Calculated properties

K$_{2}$MnSe$_{2}$ (potassium manganese selenide) (Ibam) by r2SCAN → mean-field transition temperature T$_{MF}$ 682 K, Weiss temperature θ$_{W}$ -702 K